Simulation summary

InAuSb$_{2}$ in P$\bar{4}$m2; SevenNet-l3i5 (machine-learned potential); unit cell volume (4 atoms): 134.3 Å³
WMo3Se8 in P-6m2; rVV10; unit cell volume: 256.2 Å³; number of atoms in the cell: 12; volume per atom: 21.35 Å³
NaLiSrSiO4 in I-4; AM05; conventional cell volume: 192.9 Å³; number of formula units Z: 2
Hf$_{2}$SnGeO$_{8}$ in Immm; PBE; cell volume: 287.0 Å³; number of formula units Z: 2
VMoSi$_{2}$C$_{4}$ in P3m1; HSE06; cell volume V: 87.84 Å³; number of formula units Z: 1
Cu$_{2}$CdSiTe$_{2}$S$_{2}$ in C2; r2SCAN; volume of the conventional unit cell: 371.5 Å³; number of formula units Z: 2; volume per atom: 23.22 Å³
K$_{6}$Cu$_{2}$O$_{5}$ in C2/m; r2SCAN; unit cell volume: 499.7 Å³; number of atoms in the cell: 26; volume per atom: 19.22 Å³
SnGe$_{5}$ in C2/m; LDA; cell volume V: 565.9 Å³; number of atoms in the cell: 24; volume per atom: 23.58 Å³
stannic oxide in P6$_{3}$/mmc; PBE; cell volume V: 354.4 Å³; number of atoms in the cell: 12
AgScSe2 in R-3m; PBEsol; unit cell volume (hexagonal axes, 12 atoms): 305.8 Å³
AgSbBr4 in P2/m; PBE+D3(BJ); cell volume: 180.5 Å³; number of atoms in the cell: 6
Sc$_{3}$SiC in Pm$\bar{3}$m; LDA; cell volume: 81.64 Å³; number of formula units Z: 1